{"compound": "Li2C5O5·2H2O", "space_group": "C2/c", "method": "HSE06", "computed monolayer bandgap E_g [eV]": 2.58}
{"compound": "BiRu2O5", "space_group": "P21/c", "method": "r²SCAN+rVV10", "ρ [g/cc]": 8.99, "formation energy ΔE_cp relative to the most competing phases [meV atom⁻¹]": 51, "cohesive energy [eV atom⁻¹]": 4.95, "total DOS at the Fermi energy [per eV per atom]": 0.39}
{"compound": "tetragonal SrLa2Bi2", "space_group": "P4/mbm", "method": "r²SCAN+rVV10", "6p-projected electron count per Bi site in the occupied bands": 3.9, "occupied Bi 6p band center relative to the Fermi level [eV]": -2.29}
{"compound": "Ge4Te3Se", "space_group": "R3m", "method": "r²SCAN+rVV10", "formation energy from the elements [eV atom⁻¹]": -0.07}
{"compound": "orthorhombic TaMo7", "space_group": "Immm", "method": "r2SCAN", "C11 [GPa]": 481, "C12 [GPa]": 157, "C13 [GPa]": 157, "C22 [GPa]": 421, "C23 [GPa]": 218, "C33 [GPa]": 415}
{"compound": "LaTe(100) (Fm-3m)/TiSi(210) (Pnma) junction", "method": "r²SCAN+rVV10", "work of separation W_sep [J/m^2]": 1.37, "minimum distance across the interface d_min [Å]": 2.91, "CPD [eV]": -1.36}
{"compound": "NaMgUBr6", "space_group": "P-31c", "method": "r²SCAN+U", "convex hull distance ΔE_hull [meV atom⁻¹]": 33, "ρ [g/cc]": 4.39}
{"compound": "orthorhombic WSiO5", "space_group": "Pnma", "method": "r²SCAN, of the electrons alone, at long wavelengths", "optical anisotropy Δn": 0.165, "real part of the refractive index": 2.033}
{"compound": "orthorhombic BaAuSn2", "space_group": "Cmcm", "method": "r2SCAN", "DOS at the Fermi level [per eV per atom]": 0.35}
{"compound": "trigonal Ba2(OH)2ICl", "space_group": "P3m1", "method": "HSE06", "computed VBM–CBM gap [eV]": 4.70}
{"compound": "Y3ScCu4", "space_group": "P4/mmm", "system": "Sc and Y on each other's sites, charge: 0", "method": "r2SCAN", "site-exchange energy for two neighboring atoms [eV]": 0.03}
{"compound": "monoclinic TcO3F", "space_group": "P21/c", "system": "n-type carriers", "method": "HSE06+SOC", "thermoelectric power (TEP) at 900 K with doping of 1e+18 per cubic centimetre [uV/K]": -815, "thermoelectric power (TEP) at 900 K with doping of 1e+19 per cubic centimetre [uV/K]": -617, "thermoelectric power (TEP) at 900 K with doping of 1e+20 per cubic centimetre [uV/K]": -418, "thermoelectric power (TEP) at 900 K with doping of 1e+21 per cubic centimetre [uV/K]": -220}
{"compound": "rhombohedral PbIn2SnCl6", "space_group": "R3", "system": "Sn-119 Moessbauer spectrometry", "method": "r²SCAN+rVV10", "tin isomer shift referenced to SnO2 or CaSnO3 [mm/s]": 3.97, "Sn quadrupole splitting [mm/s]": 0.74, "zz component of the Sn electric-field-gradient tensor in its principal axis system [×10²¹ V/m²]": -8.93, "tin electric field gradient (EFG) asymmetry parameter": 0.00}
{"compound": "MoTeS on Mo0.5W0.5S2", "method": "HSE06 with r²SCAN's spin-orbit shift", "computed energy gap of Mo0.5W0.5S2 [eV]": 2.05, "computed energy gap of MoTeS [eV]": 1.49}
{"compound": "triclinic K3GeO3(NH2)", "space_group": "P-1", "system": "(010) facet, outermost layer K, subsurface H, from the bulk band edges", "method": "r2SCAN", "conduction band minimum below the vacuum level [eV]": -0.05}
{"compound": "Ba2Pt4AuGa3", "space_group": "P-4m2", "method": "r2SCAN", "density of states at the Fermi energy including spin-orbit interaction [per eV per atom]": 0.43}
{"compound": "cubic PtCd2", "space_group": "Fm-3m", "method": "SOGGA", "lowest optical-branch frequency at the BZ center (negative for an imaginary mode) [cm⁻¹]": 129.8}
{"compound": "tetragonal Ca2YIn9", "space_group": "P4/mmm", "method": "r2SCAN", "Ca 3d contribution to N(E_F) in states per eV per Ca atom": 0.35, "Y 4d contribution to N(E_F) in states per eV per Y atom": 0.66, "In 5s contribution to N(E_F) in states per eV per In atom": 0.11, "In 5p contribution to N(E_F) in states per eV per In atom": 0.30}
{"compound": "monoclinic CuHgI3", "space_group": "C2/m", "method": "r²SCAN+rVV10", "zz component of the Cu electric-field-gradient tensor in its principal axis system [×10²¹ V/m²]": 8.71, "copper electric field gradient (EFG) asymmetry parameter": 0.00, "magnitude of e²qQ/h at the Cu site [MHz]": 46.3, "highest NQR transition frequency for Cu [MHz]": 23.2}
{"compound": "orthorhombic Mg5RhAu2", "space_group": "Pbam", "method": "r2SCAN", "unscreened intraband plasma energy [eV]": 4.81, "lowest of the three principal unscreened plasma energies [eV]": 4.25, "lowest plasmon frequency [eV]": 10.42, "plasmonic figure of merit −ε′/ε″ at 633 nm": 0.83, "solar absorptivity of the opaque material [%]": 27, "VLT (10 nm film) [%]": 26}
{"compound": "rhombohedral Ba2MgC6O6N6", "space_group": "R-3", "system": "vacancy on the O sublattice", "method": "HSE06", "remark": "further charges may be stable", "transition level ε(+1/+2) measured from the VBM [eV]": 0.66, "transition level ε(+1/+2) measured down from the CBM [eV]": 5.03, "transition level ε(0/+1) measured from the VBM [eV]": 2.26, "transition level ε(0/+1) measured down from the CBM [eV]": 3.43, "transition level ε(-1/0) measured from the VBM [eV]": 5.33, "transition level ε(-1/0) measured down from the CBM [eV]": 0.36}
{"compound": "rhombohedral ordered Ba0.5Ca0.5F", "space_group": "R-3m", "method": "r2SCAN", "mean phonon frequency ⟨ω⟩ for Ba atoms [cm⁻¹]": 91, "mean phonon frequency ⟨ω⟩ for Ca atoms [cm⁻¹]": 152, "mean phonon frequency ⟨ω⟩ for F atoms [cm⁻¹]": 217}
{"compound": "monoclinic Na3Sc2TiTe6", "space_group": "C2/m", "method": "r²SCAN+rVV10 shifted to the HSE06 gap", "refractive index at 589 nm for light polarized nearly perpendicular to the ab plane": 2.95, "refractive index for 589 nm light polarised at an angle of 15° to the a-axis": 3.66, "refractive index for 589 nm light polarised at an angle of 16° to the b-axis": 3.70}
{"compound": "monoclinic Nd2(XeF2)5(AsF6)6", "space_group": "C2/m", "method": "r²SCAN+rVV10", "formation energy from the elements [eV atom⁻¹]": -2.22}
{"compound": "trigonal In6P2AsSb3", "space_group": "P3m1", "method": "r2SCAN", "lowest optical-branch frequency at the BZ center (negative for an imaginary mode) [cm⁻¹]": 25.17, "mean κ_lat (T = 300 K) [W/m·K]": 9.103, "phonon thermal conductivity κ_ph in the plane normal to c at 300 K [W/m·K]": 10.20, "average lattice thermal conductivity of the isotopically pure crystal at 300 K [W/m·K]": 9.130}
{"compound": "chalcopyrite-type CuPN2", "system": "Mn dopant on a Cu site", "method": "r²SCAN with HSE06 band edges", "emission FWHM at 300 K for hole capture in charge state 0 [eV]": 0.49}
{"compound": "C14H10AgN5O3S2", "space_group": "P2/c", "method": "r²SCAN+rVV10", "ρ [g/cc]": 2.10}
{"compound": "rhombohedral CrBO3", "space_group": "R-3c", "system": "absolute temperature 600 K", "method": "r²SCAN+U", "intragrain lattice thermal conductivity along a for a grain size of 100 nm [W/m·K]": 15, "lattice thermal conductivity along the b axis within a single 100 nm grain [W/m·K]": 15, "intragrain lattice thermal conductivity along c for a grain size of 100 nm [W/m·K]": 14}
{"compound": "amorphous Ti-doped HfO2 (21 cation % Ti)", "method": "r²SCAN+rVV10", "remark": "a learned potential made the glass", "300 K min. thermal conductivity (Cahill-Pohl) [W/m·K]": 0.97, "high-temperature k_min from the Cahill model [W/m·K]": 1.1, "longitudinal sound speed c_L [km/s]": 5.04, "shear wave velocity [km/s]": 2.63}
{"compound": "orthorhombic Ca7IrN6", "space_group": "Ibam", "method": "r2SCAN", "convex hull distance ΔE_hull [meV atom⁻¹]": 86, "cohesive energy [eV atom⁻¹]": 4.40, "ρ [g/cc]": 4.12, "energy of formation including the spin-orbit interaction [eV atom⁻¹]": -0.797}
{"compound": "Fe2F5·2H2O", "space_group": "C2/c", "method": "r²SCAN+U", "convex hull distance ΔE_hull [meV atom⁻¹]": 1, "ρ [g/cc]": 2.99, "experimental value": "Fe2F5(H2O)2 (Imma): density 2.94 g/cm³ (single crystal, measured density)"}
{"compound": "Ir2Sn3", "space_group": "P63/mmc", "method": "r²SCAN, harmonic", "lowest Γ-point optical phonon frequency (r2SCAN, negative if imaginary) [cm⁻¹]": 57, "r2SCAN maximum zone-center phonon frequency without the nonanalytic correction [cm⁻¹]": 187, "lowest r2SCAN vibrational frequency among modes that double the unit cell (negative for an imaginary mode) [cm⁻¹]": 31, "frequency of the leading phonon instability in r²SCAN (negative, 0 if no mode is unstable) [cm⁻¹]": 0, "maximum phonon energy ħω_max (r²SCAN) [cm⁻¹]": 200, "r2SCAN phonon frequency averaged over all modes [cm⁻¹]": 126}